HSE06 run on InAl4P4Sb in R3m finished: theoretical smallest valence-to-conduction band gap at the same k-point = 1.441 eV, directionally averaged hole effective mass (harmonic mean) = 0.282 m0
PBEsol+D3 run on BeCd2Te3 in Cmc21, lattice fixed to that of BeHg2Te3 finished: theoretical smallest valence-to-conduction band gap at the same k-point = 1.275 eV
r2SCAN run on 27H-silicon carbide in P3m1, +0.5% axial strain in the [11-20] direction finished: theoretical smallest valence-to-conduction band gap at the same k-point = 3.481 eV; vs measured: unstrained SiC (cubic, F-43m): smallest direct gap 6.0 eV (300 K)
HSE06+D3 run on C2H3P in Cmc21, at 4.5 GPa finished: theoretical smallest valence-to-conduction band gap at the same k-point = 3.754 eV
MVS run on RbSnP in R3m finished: theoretical smallest valence-to-conduction band gap at the same k-point = 1.833 eV
LDA run on CsBiSSe in R3m, -0.8% equibiaxial strain in (0001) finished: theoretical smallest valence-to-conduction band gap at the same k-point = 1.466 eV
PBEsol run on Na2SnGeCl6 in R3, -1.5% [1-100] uniaxial strain, lateral dimensions fixed finished: theoretical smallest valence-to-conduction band gap at the same k-point = 2.759 eV
HSE06 run on B1 magnesium selenide, -3% axial strain in the [111] direction finished: theoretical smallest valence-to-conduction band gap at the same k-point = 3.385 eV; vs measured: unstrained MgSe (zinc blende, F-43m): band gap 4.05 eV (300 K)
HSE06 run on mercury(II) molybdate (HgMoO4) in I41/a finished: theoretical smallest valence-to-conduction band gap at the same k-point = 3.041 eV, directionally averaged hole effective mass (harmonic mean) = 2.223 m0
PBEsol run on Cs2TaNbO6 in Amm2 finished: theoretical smallest valence-to-conduction band gap at the same k-point = 3.599 eV
N12-SX run on PbSnSSe in C2/m finished: theoretical smallest valence-to-conduction band gap at the same k-point = 0.409 eV
PBEsol run on Mg2V2O7 in C2/m, on the lattice of Cd2V2O7 finished: theoretical smallest valence-to-conduction band gap at the same k-point = 2.858 eV
r2SCAN run on MgHgZnTe3 in Imm2, strained +1.8% in shear between [010] and [001] finished: theoretical smallest valence-to-conduction band gap at the same k-point = 1.100 eV
HSE06+D3 run on ZrPtS4 in P2/m, -0.5% axial strain in the [001] direction finished: theoretical smallest valence-to-conduction band gap at the same k-point = 1.844 eV, strain energy = 0.170 meV per atom, uniaxial stress σ (positive in tension) = -0.450 GPa
LDA (VWN) run on OsO4 in C2/c, at 1.5 GPa finished: theoretical smallest valence-to-conduction band gap at the same k-point = 3.411 eV
r2SCAN run on NaLaTe2 in R-3m finished: theoretical smallest valence-to-conduction band gap at the same k-point = 2.534 eV
HSE06 run on ZrRhAs in Pnma (remark: doubtful) finished: theoretical smallest valence-to-conduction band gap at the same k-point = 0.434 eV
r2SCAN run on ZrTi2Pt3Si3 in P3m1, -2% biaxial strain in the (0001) plane finished: theoretical smallest valence-to-conduction band gap at the same k-point = 1.659 eV
RS-DDH+SOC run on RbKTiCl6 in I-4 finished: theoretical smallest valence-to-conduction band gap at the same k-point = 4.717 eV
HISS run on Rb2HfBr4I2 in C2/m finished: theoretical smallest valence-to-conduction band gap at the same k-point = 4.324 eV
B1WC run on SnSi3 in R3m, +1.6% biaxial strain in the (0001) plane finished: theoretical smallest valence-to-conduction band gap at the same k-point = 0.946 eV
LDA run on In6P5As in Pmm2 finished: theoretical smallest valence-to-conduction band gap at the same k-point = 0.380 eV
r2SCAN+D3(BJ) run on HfSnS2Se2 in Cm (remark: doubtful: the gap is so narrow that the bands may be crossed or inverted) finished: theoretical smallest valence-to-conduction band gap at the same k-point = 0.691 eV
r2SCAN+D3(BJ)-ATM run on barium titanate (BaTiO3) in R-3, lattice fixed to that of BaZrO3 finished: theoretical smallest valence-to-conduction band gap at the same k-point = 3.876 eV; vs measured: unstrained BaTiO3 (P4mm): smallest direct gap 3.05 eV (298 K, optical absorption)